Q: What does DFT (r2SCAN) give for tetragonal Cu1 Mn4 V5 in #123?
A: The unit cell volume is 118.5 Å³ and the number of atoms in the cell is 10.

Task: estimate the DFT (r2SCAN) result for rhombohedral Ba1 S8 V6 in #148.
Answer: unit cell volume (hexagonal axes) 867.1 Å³ and number of formula units Z 3

Task: estimate the RPBE result for Ni2In2SnSb in P-4m2.
Answer: unit cell volume (6 atoms) 128.7 Å³ and volume per atom 21.46 Å³

Q: What does PET-OMat-S (machine-learned potential) give for monoclinic Ag2 Al1 Sb1 Te4 in #5?
A: The unit cell volume is 556.1 Å³ and the number of atoms in the cell is 16.

Q: What does PET-OMAD-S (machine-learned potential) give for Hf2NbGa in P4/mmm?
A: The unit cell volume is 74.70 Å³ and the number of formula units Z is 1.

Task: estimate the rev-vdW-DF2 result for rhombohedral Pb3 Te4 in #166.
Answer: unit cell volume (hexagonal axes, 21 atoms) 720.6 Å³

Task: estimate the PBE+U result for Mg17Gd2Tc4 in I-42m.
Answer: unit cell volume (46 atoms) 1029 Å³

Task: estimate the DFT (r2SCAN) result for TiTa2B6 in P6/mmm.
Answer: unit cell volume 80.19 Å³ and number of formula units Z 1

Q: What does DFT-PBEsol give for PbHgZn2Te4 in P3m1?
A: The unit cell volume (8 atoms) is 267.3 Å³.

Q: What does hybrid DFT (HSE06) give for trigonal Mn2 P2 Sr1 in #164 (remark: doubtful: it relaxed to a cell whose proportions differ from the given one's by over 8%)?
A: The unit cell volume (5 atoms) is 113.0 Å³.

Q: What does MS1 give for rhombohedral Ca4 Pd1 Pt2 in #166?
A: The unit cell volume (hexagonal axes, 21 atoms) is 515.2 Å³.

Task: estimate the DFT-PBEsol result for tetragonal Au1 Sb1 Sr2 in #123.
Answer: unit cell volume (Z = 1) 117.4 Å³